DFT results

Calculations on SrAu2Te2 (space group P-3m1) with r2SCAN+rVV10 yield a bulk modulus of 43 GPa.

With r²SCAN, we obtain for MgCr3Pd12 (space group P4/mmm) a bulk modulus of 161 GPa.

With r²SCAN, we obtain for the Ti-Mn-Ga compound TiMn2Ga5 (space group I4/mmm) a bulk modulus of 97 GPa.

With r2SCAN+rVV10, we obtain for Ag2ZnSnTe4 (silver zinc tin telluride) (space group I-42m) a bulk modulus of 46 GPa.